Computed values

Calculations on CuPd5Cd2 (I4/mmm) (on the lattice of AgPd5Cd2) with MVS yield a DOS within ~0.2 eV of EF of 0.561 states/eV per atom. With GAM, we obtain for TaW5Mo (Fmm2) (-4.5% biaxial strain in the (001) plane) a DOS within ~0.2 eV of EF of 0.408 states/eV per atom. With rev-vdW-DF2, we obtain for CaZn2AlSi (I-4m2) a DOS within ~0.2 eV of EF of 0.186 states/eV per atom. With vdW-DF-cx, we obtain for Nb6MoPt (Pm-3) a DOS within ~0.2 eV of EF of 1.047 states/eV per atom. Calculations on TaMn2B4 (Immm) with GGA-PBEsol yield a DOS within ~0.2 eV of EF of 0.353 states/eV per atom, a spin polarization near the Fermi level of -18.26 %, a largest atomic spin magnetic moment of 1.908 μ_B, a magnetocrystalline anisotropy energy (MAE, easy axis positive) of -0.130 meV atom⁻¹, a volumetric magnetocrystalline anisotropy Kmc (positive for easy axis, negative for easy plane) of -2.422 MJ/m³ and a μ_orb of the most magnetic element of 0.020 μ_B. Calculations on ZrRuNiAl (F-43m) with vdW-DF3-opt2 yield a DOS within ~0.2 eV of EF of 0.689 states/eV per atom, a mean magnitude of the group velocity on the Fermi surface of 3.765 10⁵ m/s, a G_Hill of 43.41 GPa, an isotropic Young's modulus in the Voigt–Reuss–Hill (VRH) scheme of 120.4 GPa, an elastic stiffness constant C11 of 202.6 GPa and an elastic stiffness constant C12 of 165.3 GPa. With HSE, we obtain for LaPdMnGe2 (I-4m2) a DOS within ~0.2 eV of EF of 0.241 states/eV per atom, a spin polarization near the Fermi level of 13.00 % and a largest atomic spin magnetic moment of 4.300 μ_B. With r²SCAN, we obtain for B2 CoFe (under uniaxial strain of -0.8% in the [001] direction) a DOS within ~0.2 eV of EF of 0.346 states/eV per atom, a mean magnitude of the group velocity on the Fermi surface of 6.636 10⁵ m/s, a spin polarization near the Fermi level of -25.69 %, a largest atomic spin magnetic moment of 3.093 μ_B, a μ_orb of the most magnetic element of 0.044 μ_B and a strain energy per atom of 0.443 meV atom⁻¹. Measurements on unstrained Fe0.5Co0.5 (B2, Pm-3m) find an ordered moment of 3 μB (for Fe, ordered alloy, approximate value, polarised neutron diffraction). With LDA, we obtain for MoIr5 (Cmmm) a DOS within ~0.2 eV of EF of 0.734 states/eV per atom. Calculations on Ca2Au (Cmce) (under uniaxial strain of +1% in the [100] direction) with GGA-PBEsol yield a DOS within ~0.2 eV of EF of 0.790 states/eV per atom, a strain energy per atom of 0.067 meV atom⁻¹ and a longitudinal stress in uniaxial tension (+) or compression (−) of 0.156 GPa. Calculations on Ti5TaSb2 (P-4m2) (+2% uniaxial strain along [001], other dimensions held) with MS2 (remark: doubtful: the average over energy may be far from the value at the Fermi level itself, and can even change the other way) yield a DOS within ~0.2 eV of EF of 1.543 states/eV per atom. With r2SCAN-L, we obtain for the (101) surface of ScTa2Ga4 (I4/mmm) (8.4 Å film) a DOS within ~0.2 eV of EF of 0.646 states/eV per atom.